SnNbSe2 in P-6m2 was studied in r2SCAN+rVV10, where its unit cell volume equals 93.80 Å³ and its number of formula units Z equals 1.
Within r2SCAN+rVV10, UBr3F in C2/m is found to have a cell volume of 566.6 Å³ and a number of formula units Z of 4.
Within DFT (r2SCAN), orthorhombic Ba8Mg2In in Immm, #71 is found to have a cell volume V of 1062 Å³ and a number of atoms in the cell of 22.
Within DFT (r2SCAN), monoclinic RbKO6 in C2/m, #12 is found to have a volume of the conventional unit cell of 270.7 Å³, a number of formula units Z of 2 and a volume per atom of 16.92 Å³.
Ti2PtPdIn2 in P-6m2 was studied in vdW-DF, where its conventional cell volume equals 111.7 Å³ and its number of formula units Z equals 1.
orthorhombic Mn2Se2S in Fddd, #70 was studied in DFT (r2SCAN), where its volume of the unit cell (80 atoms) equals 1624 Å³ and its volume per atom equals 20.30 Å³.
Within DFT (r2SCAN), Ca13Pt2Cd2 in Immm is found to have a unit cell volume (34 atoms) of 1146 Å³ and a volume per atom of 33.70 Å³.
Within DFT (r2SCAN), monoclinic B3P2As in Cm, #8 is found to have a unit cell volume (Z = 4) of 295.0 Å³.
trigonal NiS2O6F2 in P-3, #147 was studied in r2SCAN+U, where its unit cell volume equals 146.5 Å³, its number of atoms in the cell equals 11 and its volume per atom equals 13.32 Å³.
Within DFT-PBEsol, monoclinic GeSnO4 in C2, #5 is found to have a conventional cell volume of 446.0 Å³, a number of formula units Z of 4 and a volume per atom of 18.58 Å³.
Within DFT (r2SCAN), orthorhombic RbSr2BiO5 in Pnma, #62 is found to have a unit cell volume (Z = 4) of 635.8 Å³.
cubic InNi7O12 in Im-3, #204 was studied in DFT-PBEsol (remark: doubtful), where its volume of the conventional unit cell equals 354.3 Å³, its number of formula units Z equals 2 and its volume per atom equals 8.858 Å³.
Within r2SCAN+rVV10, Cs2PdAu2 in Immm is found to have a cell volume V (Z = 2) of 294.0 Å³.
Within DFT (r2SCAN), triclinic LaBePuN3 in P-1, #2 is found to have a cell volume V of 349.4 Å³, a number of atoms in the cell of 24 and a volume per atom of 14.56 Å³.
Within DFT (r2SCAN), tetragonal Ti2FeH2 in I4/mmm, #139 is found to have a unit cell volume (10 atoms) of 93.59 Å³.
Within revPBE+D3(BJ), Au2ZnO4 in I41/amd is found to have a unit-cell volume of 391.8 Å³ and a number of atoms in the cell of 28.
Within DFT (r2SCAN), cubic TbCu4In in F-43m, #216 is found to have a cell volume of 369.6 Å³ and a number of formula units Z of 4.
Within DFT (r2SCAN), orthorhombic Mo4C in Pmn2_1, #31 is found to have a conventional cell volume of 276.0 Å³, a number of formula units Z of 4 and a volume per atom of 13.80 Å³.
monoclinic RhAuBi6 in C2/m, #12 was studied in r2SCAN+rVV10, where its cell volume (Z = 4) equals 963.8 Å³.
Within SevenNet-0 (machine-learned potential), tetragonal Ba2TiRuO6 in P4/mmm, #123 is found to have a cell volume V of 132.4 Å³ and a number of formula units Z of 1.
tetragonal Co5H in I4/m, #87 was studied in DFT (r2SCAN), where its unit-cell volume equals 113.0 Å³ and its number of atoms in the cell equals 12.
Within r2SCAN+SOC, TiLiB in Cmcm is found to have a unit cell volume of 160.5 Å³, a number of atoms in the cell of 12 and a volume per atom of 13.37 Å³.
cubic indium(III) sulfide in Ia-3, #206 was studied in r2SCAN+rVV10, where its volume of the conventional unit cell (Z = 16) equals 1826 Å³.
monoclinic Y7InO12 in Pm, #6 was studied in DFT (r2SCAN), where its unit cell volume (20 atoms) equals 271.8 Å³ and its volume per atom equals 13.59 Å³.